DFT results

When monoclinic Cs2SnP2Se6 (P2_1/c, monoclinic) is calculated with PBE, the volume of the unit cell is 1587 Å³, the number of atoms in the cell is 44 and the volume per atom is 36.07 Å³.
We ran rev-vdW-DF2 on trigonal SbTe2 (P-3m1, trigonal) and found that its volume of the unit cell is 95.61 Å³, its number of formula units Z is 1 and its volume per atom is 31.87 Å³.
When Sr2Sb2O2Te3 (C2/m) is calculated with PBEsol, the cell volume V (Z = 2) is 476.1 Å³ and the volume per atom is 26.45 Å³.
We ran PBE on orthorhombic NiSn8Sb (nickel tin antimonide) (C222, orthorhombic) and found that its volume of the conventional unit cell is 548.2 Å³ and its number of atoms in the cell is 20.
We ran PBEsol on rhombohedral InGa2Al4N7 (indium gallium aluminum nitride) (R3m, rhombohedral) and found that its cell volume V (hexagonal axes, 42 atoms) is 478.8 Å³.
When rhombohedral Sc2C (scandium carbide) (R-3m, rhombohedral) is calculated with PBEsol, the cell volume V (hexagonal axes, Z = 3) is 155.3 Å³.
We ran PBEsol on RuCoNiAl3 (P4mm) and found that its cell volume V is 72.70 Å³, its number of formula units Z is 1 and its volume per atom is 12.12 Å³.
When tetragonal Zn2SiO4 (I-42d, tetragonal) is calculated with rigid-ion Morse (force field), the unit cell volume is 317.2 Å³ and the number of formula units Z is 4.
When LiAgGeF6 (P-31c) is calculated with r2SCAN, the volume of the unit cell (Z = 2) is 233.5 Å³.
When triclinic Fe4Ti2O9 (iron titanium oxide) (P-1, triclinic) is calculated with r2SCAN+U, the cell volume V (30 atoms) is 313.8 Å³ and the volume per atom is 10.46 Å³.
We ran PBEsol on orthorhombic Y-Zr-Ag compound YZrAg4 (Cmmm, orthorhombic) and found that its unit cell volume (Z = 2) is 232.3 Å³.
We ran mBEEF on Hf2ZrS6 (Cm) and found that its cell volume is 415.9 Å³ and its number of atoms in the cell is 18.
We ran PBEsol on trigonal InGa2Sb2As (P3m1, trigonal) and found that its volume of the unit cell (6 atoms) is 171.6 Å³.
When orthorhombic CoNiSi2 (cobalt nickel silicide) (Pmc2_1, orthorhombic) is calculated with GFN1-xTB (tight binding), the volume of the unit cell (8 atoms) is 103.7 Å³ and the volume per atom is 12.96 Å³.
We ran PBEsol on triclinic Ba2Pd2SeS3 (P-1, triclinic) and found that its cell volume is 407.6 Å³ and its number of formula units Z is 2.
When hexagonal Fe-Co compound FeCo3 (P6_3/mmc, hexagonal) is calculated with HISS, the cell volume is 100.3 Å³ and the number of atoms in the cell is 8.
We ran PBEsol on trigonal Cs3RbIrCuC4 (P3m1, trigonal) and found that its conventional cell volume (10 atoms) is 273.4 Å³.
We ran PET-OMAD-S (machine-learned potential) on rhombohedral Ni3Se2 and found that its cell volume (hexagonal axes) is 217.4 Å³ and its number of atoms in the cell is 15.
When monoclinic CdPSeS2 (C2/m, monoclinic) is calculated with PET-OMAD-S+D3(BJ) (machine-learned potential), the cell volume (20 atoms) is 426.8 Å³.
We ran MACE-MPA-0 (machine-learned potential) on trigonal SrCaO2 (strontium calcium oxide) (P-3m1, trigonal) and found that its unit cell volume is 254.4 Å³ and its number of formula units Z is 4.
We ran HSE06+D3 on stibioclaudetite (SbAsO3) (P2_1/c, monoclinic) and found that its volume of the conventional unit cell is 310.0 Å³ and its number of formula units Z is 4.
When orthorhombic Ti-Mo-Al compound Ti2MoAl5 (Pmmm, orthorhombic) is calculated with HSE06, the volume of the conventional unit cell is 123.8 Å³ and the number of formula units Z is 1.
We ran r2SCAN+U on trigonal Sr3Cr2MoO9 (strontium chromium molybdenum oxide) (P-3m1, trigonal) and found that its volume of the unit cell is 177.9 Å³ and its number of atoms in the cell is 15.
When Ti9O17 (C2/m) is calculated with r2SCAN, the unit cell volume is 590.7 Å³ and the number of atoms in the cell is 52.
When monoclinic Zr2S3 (zirconium sulfide) (C2/m, monoclinic) is calculated with WC, the conventional cell volume (Z = 4) is 396.1 Å³ and the volume per atom is 19.81 Å³.
We ran r2SCAN+rVV10 on rhombohedral NaIn2N2 (sodium indium nitride) (R-3m, rhombohedral) and found that its unit cell volume (hexagonal axes) is 248.0 Å³, its number of formula units Z is 3 and its volume per atom is 16.53 Å³.
We ran r2SCAN on hexagonal Hf6CrAs2 (hafnium chromium arsenide) (P-62m, hexagonal) and found that its volume of the unit cell (Z = 1) is 172.2 Å³.
When Al3N2As (P3m1) is calculated with SevenNet-l3i5 (machine-learned potential) (remark: doubtful: it relaxed to a cell whose proportions differ from the given one's by over 8%), the unit cell volume is 159.1 Å³ and the number of atoms in the cell is 12.
When orthorhombic GaBr (gallium bromide) (Pnma, orthorhombic) is calculated with r2SCAN+rVV10, the conventional cell volume (8 atoms) is 211.9 Å³ and the volume per atom is 26.49 Å³.
We ran r2SCAN on CsLiNb2O6 (P-3) and found that its unit cell volume is 169.9 Å³ and its number of formula units Z is 1.
When rhombohedral MgGeSn2O6 (R3, rhombohedral) is calculated with rev-vdW-DF2, the cell volume (hexagonal axes, Z = 3) is 372.9 Å³.
When BaNi2Ga9 (P6/mmm) is calculated with r2SCAN, the unit-cell volume (Z = 1) is 215.9 Å³.